Crystal & Symmetry & Theory & Remark & Magnetic moment per formula unit [μB] \\
\hline
rhombohedral MnZnSe$_2$ & R$\bar{3}$m & DFT-HSE06 & not the ground state & 5.0 \\